Within PET-OMat-S (machine-learned potential), Na₃LaAc₂Te₆ in No. 12 is found to have a polycrystalline transverse sound velocity of 1.584 km/s and a Debye temperature Θ_D from the average sound velocity of 157.9 K.
EuCo₂Si₂ in No. 139 was studied in r2SCAN, where its average interband dielectric loss factor ε″ over the 800–2500 nm band equals 31.
RbSrCdCl₅ in No. 15 was studied in r2SCAN+rVV10, where its energy above hull (E_hull) equals 95 meV/atom, its E_coh equals 3.48 eV/atom and its density ρ equals 2.92 g/cc.
YRhP in No. 109 was studied in r2SCAN, where its Fermi-level DOS projected onto Y 4d orbitals (per eV per Y atom) equals 0.46, its Fermi-level DOS projected onto Rh 4d orbitals (per eV per Rh atom) equals 0.43 and its Fermi-level DOS projected onto P 3p orbitals (per eV per P atom) equals 0.30.
A neutral Ta-on-Al antisite (12-fold site) in TaCoAl₅ in No. 123 (simulation box of 28 atoms) was studied in PBEsol+DMFT, where its largest paramagnetic-state d-shell local moment at long times equals 0.070 Bohr magnetons and its max. d-shell μ_inst equals 1.282 Bohr magnetons.
lithium rubidium molybdate in No. 159 ((0001) biaxial strain, ε = +0.5%) was studied in HSE06+BSE, where its binding energy of the first direct exciton equals 3.203 eV, its energy of the first bright exciton equals 4.183 eV and its 589 nm refractive index with excitonic contributions included equals 1.718.
Within r2SCAN, CoAu₇Si₂ in No. 139 (lattice fixed to that of CoPt₇Si₂) is found to have a largest local spin magnetic moment μ_spin of 1.984 Bohr magnetons.
Within HSE06, RbGa3 in I-4m2 is found to have a computed energy gap of 0.57 eV.
Within r2SCAN, Na2CdSnS4 in I-4 (+1.12% shear strain between [110] and [001]) is found to have an average nearest-neighbour interatomic distance of 2.513 Å, a minimum first-shell distance around Na of 2.727 Å and a longest Na bond length in the first coordination shell of 2.832 Å.
KBa₂PaSe₅ in No. 71 was studied in r2SCAN+rVV10, where its CBM effective mass equals 5.10 m0.
Within r2SCAN with spin–orbit coupling, Sc₂FeNiC in No. 123 is found to have a Ni orbital moment for magnetization along the c axis of 0.046 Bohr magnetons and an orbital magnetic moment of nickel with spins along the a axis of 0.037 Bohr magnetons.
Within r2SCAN, MoTa₂VC₂ in No. 6 is found to have a mean Mo-site bond distance (CN = 3) of 2.145 Å.
La₂Ni₄AuSn₃ in No. 115 was studied in r2SCAN, where its La 5d orbital occupancy per atom equals 2.2, its centre of gravity of the occupied La 5d states with respect to the Fermi energy equals -2.43 eV, its La 4f orbital occupancy per atom equals 0.2, its centre of gravity of the occupied La 4f states with respect to the Fermi energy equals -1.68 eV, its Ni 3d orbital occupancy per atom equals 8.9 and its centre of gravity of the occupied Ni 3d states with respect to the Fermi energy equals -1.59 eV.
Within MACE-MPA-0 (machine-learned potential), YCoFeGe₂ in No. 119 is found to have a formation enthalpy of -0.55 eV/atom.
ordered LaGe₁.₅Si₀.₅ in No. 69 was studied in r2SCAN, where its lightness in the CIE L*a*b* color space equals 76, its CIE a* equals 0.00, its CIE 1976 b* coordinate equals 0.00 and its CIELAB chroma equals 0.00.
OsCl2F3 in P-1 was studied in r2SCAN+rVV10, where its average volume per atom equals 18.9 A^3/atom.